Calculations on GdScO3 [Pnma] (-1% uniaxial strain along [001]) with HSE06 hybrid DFT yield a lowest optical phonon at the zone centre (negative if imaginary) of 85.83 cm⁻¹.

With HSE06 + spin-orbit coupling, we obtain for p-type carriers in ZnInPS [R3m] a Seebeck coefficient at 900 K (doping 1e+18 per cm³) of 653 μV/K, a Seebeck coefficient at 900 K (doping 1e+19 per cm³) of 456 μV/K, a Seebeck coefficient at 900 K (doping 1e+20 per cm³) of 265 μV/K and a Seebeck coefficient at 900 K (doping 1e+21 per cm³) of 99 μV/K.

Calculations on In4Ga3P7 [R3m] with DFT (PBEsol) (remark: doubtful) yield a static dielectric constant of 14.0.

With r2SCAN+U, we obtain for NaCoCrF₆ [P3̄1c] a magnetic moment of 0.67 μB per atom.

Calculations on LiTl2CuSe2 [Ibam] with r2SCAN + spin-orbit coupling yield a valence spin splitting of 0.00 meV, a valence spin splitting coefficient α of 0.00 eV Å, a conduction spin splitting of 0.00 meV and a conduction spin splitting coefficient α of 0.00 eV Å.

Calculations on BaOsO₄Br [C2/m] with r2SCAN+rVV10 yield a nearest neighbours (Os–O) of 1.72 Å, a nearest neighbours (Ba–O) of 2.64 Å and a nearest neighbours (Os–Br) of 3.07 Å.

Calculations on Sr₂CuO₂Cl₂ [I4/mmm] with HSE06+D3 (remark: of the electrons alone, at long wavelengths) yield a refractive index of 1.96 and a birefringence of 0.129.

Calculations on AgZnInSe₃ [Cm] with HSE06 hybrid DFT yield a calculated band gap of 0.95 eV.